compound & symmetry & system & theory & remark & result & experimental value \\
\hline
MoPd$_3$Si$_2$ & P4/mmm & - & DFT (PBEsol) & - & compression modulus 209 GPa & - \\
NiGeP & P2$_1$/c & - & r2SCAN meta-GGA & - & modulus of rigidity 77 GPa; elastic modulus 194 GPa & - \\
Ca$_3$P$_2$ (calcium phosphide) & Ia$\bar{3}$ & Na at the Ca position & the study of a defect (r2SCAN, against HSE06's band edges, with one trapped carrier's self-interaction removed) & - & formation energy of the defect with the Fermi level at mid-gap, under growth conditions that favour it 1.25 eV & - \\
SiC (silicon carbide) & P3m1 & uniaxial strain ε = -3% along [11$\bar{2}$0] & HSE06 hybrid DFT & - & theoretical smallest direct gap 3.670 eV; E$_{strain}$ 15.21 meV per atom; uniaxial tensile stress (negative in compression) -16.11 GPa & unstrained SiC (3C, F-43m): smallest direct gap 6.0 eV (298 K) \\
BaCaSn$_3$ & Cmce & - & r2SCAN meta-GGA & - & density of states at the Fermi energy 0.13 per eV per atom & - \\
NiCuIn & F$\bar{4}$3m & - & optB88-vdW & - & theoretical VBM–CBM gap 0.00 eV & - \\
Tl$_3$PaV$_2$Te$_6$ & C2/m & - & r2SCAN+rVV10 shifted to the HSE06 gap & - & theoretical offset of the absorption onset above the band gap 0.64 eV; optical absorption edge at 10 μm⁻¹ (direct transitions only) 1.78 eV; α$_{dir}$(589 nm) 23 per μm; ideal solar cell efficiency for a 0.5 μm thick absorber with direct absorption only 16.4 % & - \\
WTeS & F$\bar{4}$3m & - & r2SCAN meta-GGA & - & density of states at the Fermi energy 0.68 per eV per atom & - \\
C$_{20}$H$_{14}$O$_2$S$_2$ & C2/c & - & r2SCAN+rVV10 & - & energy above the convex hull 196 meV per atom; atomization energy per atom 5.29 eV/atom; ρ 1.50 g/cm^3 & - \\
PdAgAu$_2$ & P4/mmm & - & r2SCAN meta-GGA & - & bulk resistivity times mean free path along the axis where the product is largest 12.2 ×10⁻¹⁶ Ω m² & - \\
C$_{12}$H$_{19}$BiN$_2$O$_4$S & Pc & - & r2SCAN shifted to the HSE06 gap with spin–orbit coupling & - & refractive index at 589 nm at 19° to the c axis 1.67; index of refraction along b at a wavelength of 589 nm 1.72; refractive index n at 36° from [100] (λ = 589 nm) 1.78 & - \\
Cu$_2$InAlTe$_4$ & I$\bar{4}$2m & - & r2SCAN+rVV10 & - & Te-site V$_{zz}$ -22.9 ×10²¹ V/m²; Te quadrupolar asymmetry parameter η$_Q$ 0.75 & - \\
TaO$_2$ (110)/ZnSiAs$_2$ (100) interface & - & - & r2SCAN+rVV10 & this method failed a lab check: work of separation & ideal work of separation 0.86 J/m² & - \\
monoclinic zinc diphosphide & - & Se at the P position, 4e (0.38, 0.57, 0.72) & r2SCAN with HSE06 band edges & - & ε(0/+) − E$_v$ 0.65 eV; E$_c$ − ε(0/+) 0.80 eV; ε(-/0) − E$_v$ 1.04 eV; E$_c$ − ε(-/0) 0.40 eV & - \\
Li$_2$CdSn & F$\bar{4}$3m & - & HSE06 with spin–orbit coupling & - & S (undoped, τ ∝ 1/DOS, 300 K) 51 μV/K; S (undoped, τ ∝ 1/DOS, 600 K) 76 μV/K; S (undoped, τ ∝ 1/DOS, 900 K) 81 μV/K & - \\
Mg$_5$Rh$_2$Ir & I4/mmm & - & r2SCAN meta-GGA & - & bare conduction-electron plasma energy E$_p$ 4.44 eV; smallest principal value of unscreened ħω_p 4.02 eV; lowest plasmon energy 14.48 eV; negative of the ratio of the real to the imaginary part of the permittivity at 633 nm 0.44; fraction of incident sunlight absorbed by an opaque specimen 35 %; VLT (10 nm film) 27 % & - \\